DFT results

When Mg₂ZnCdS₃Se [P4/mmm, #123] is calculated with PET-OMat-S (machine-learned potential), the volume of the conventional unit cell is 154.3 Å³ and the number of formula units Z is 1.